Simulation summary

Ta3I7 [Cmce] / r²SCAN+rVV10 shifted to the HSE06 gap / calculated blueshift of the absorption onset from the bandgap: 0.07 eV / direct optical absorption onset E_onset at 10 μm⁻¹: 1.43 eV / limiting efficiency of a 0.5-micrometre-thick solar cell based on the direct absorption spectrum: 24.6 %